- BaCo2Ga6Al3 (space group P6/mmm): r²SCAN incompressibility 87 GPa
- Ti2Ni9Rh (space group P4/mmm): r²SCAN Bader volume averaged over Ti sites 8.8 Å3, Bader volume averaged over Ni sites 11.7 Å3, Bader volume averaged over Rh sites 14.5 Å3
- Cu2CdSiTeSe3 (space group Cm): r²SCAN energy above the ground-state hull 21 meV atom⁻¹, cohesive energy Ec 3.32 eV/atom, ρ 5.53 g/cm³, DFT+SOC formation energy -0.397 eV/atom
- cobalt manganese tungsten oxide CoMnWO6 (space group P-31c, trigonal): r²SCAN+U effective DOS Nv (T = 300 K) 1.4e+20 cm^-3, energy offset ΔE to the next same-spin valence band 0.00 eV, energy distance to the opposite-spin VBM 0.21 eV
- WC-type NbN, holes in the valence band: r²SCAN+SOC (remark: The undoped crystal's own electrons and holes change the coefficient by 10 μV/K or more up to 10²⁰ per cm³ at 300 K, up to 10²¹ at 600 K and up to 10²¹ at 900 K, and the second set's often at heavier doping and lower temperature too. Those values hang on the overlap, and on giving electrons and holes the same relaxation time. r2SCAN can close a real gap. HSE06 gives these bands no gap) maximum power factor divided by relaxation time at 300 K 8.7 ×10¹⁰ W/(m K² s), maximum power factor divided by relaxation time at 600 K 30 ×10¹⁰ W/(m K² s), maximum power factor divided by relaxation time at 900 K 53 ×10¹⁰ W/(m K² s)
- CaNi1.5Co0.5Ge2 (space group I4/mmm, tetragonal), configurationally random alloy: r²SCAN average Ni–Ge bond length 2.35 Å, average Co–Ge bond length 2.33 Å
- KLiSi10O21 (space group P2/c, monoclinic): r²SCAN+rVV10 formation enthalpy -2.95 eV/atom
- hexagonal BN, -0.5% uniaxial strain along [11-20]: r²SCAN+rVV10 lowest zone-center optical phonon frequency (negative if imaginary) 51.97 cm-1, lattice thermal conductivity at 300 K, averaged over x, y and z 212.5 W/mK, in-plane (⊥ c) lattice thermal conductivity at 300 K 315.4 W/mK, lattice thermal conductivity parallel to c (300 K) 6.682 W/mK, average lattice thermal conductivity of the isotopically pure crystal at 300 K 266.3 W/mK; vs measured: unstrained BN (hexagonal, P63/mmc): thermal conductivity 400 W/(m K) (in the basal plane, 298 K, bulk, approximate), thermal conductivity 1.7 W/(m K) (polycrystal, along c, 298 K, pyrolytic BN, textured); unstrained BN (α (hexagonal), P63/mmc): thermal conductivity 20 W/(m K) (ceramic)
- C8H12O4S (space group P21): r²SCAN+rVV10 energy above the ground-state hull 197 meV atom⁻¹, cohesive energy Ec 4.53 eV/atom, ρ 1.54 g/cm³
- Y8P3OSe4 (space group R-3m): r²SCAN ρλ along the worst axis 37.9 ×10⁻¹⁶ Ω m²
- strontium zinc nickel fluoride SrZnNiF6 (space group P-31c, trigonal), (10-10)-oriented surface, outermost layer 4 F, subsurface ZnNi: r²SCAN+U energy separation of unfilled surface states below the conduction-band bottom 1.09 eV, tensile surface stress τ averaged over in-plane directions 0.4 N/m
- aluminum telluride Al2Te5 (space group C2/m, monoclinic): r²SCAN+rVV10 maximum phonon frequency 389 cm-1, ⟨ωph⟩ 145 cm-1, Debye temperature from the first moment of the phonon density of states 278 K, largest gap in the phonon spectrum 82 cm-1, zero-point energy 27.0 meV atom⁻¹, gravimetric heat capacity at constant volume (298 K) 0.238 J/g·K
- CsSb2F11 (space group P21/c): r²SCAN electric field gradient Vzz at Cs 4.45 ×10²¹ V/m², quadrupole asymmetry parameter for cesium 0.48, abs(CQ) for Cs 0.369 MHz, highest ν_NQR(Cs) 0.077 MHz
- yttrium copper telluride Y4CuTe3 (space group Cmmm, orthorhombic): r²SCAN+rVV10 formation enthalpy -1.22 eV/atom
- LaSc2Cu6 (space group P6/mmm): r²SCAN plasma frequency 4.55 eV, r.m.s. Fermi speed 4.36 ×10⁵ m/s, ρλ 11.1 ×10⁻¹⁶ Ω m², minimum plasma frequency 4.18 eV, ωp,max 4.72 eV, figure of merit ρλ along the optimal transport axis 11.0 ×10⁻¹⁶ Ω m²
- VO(PO4) (space group C2/c, monoclinic): r²SCAN n-type DOS effective mass 2.4 m_e, CB effective density of states at 300 K 9.3e+19 cm^-3, energy difference between the first and second conduction bands 0.18 eV, mh* 3.2 m_e, hole DOS effective mass 9.0 m_e, effective DOS Nv (T = 300 K) 6.8e+20 cm^-3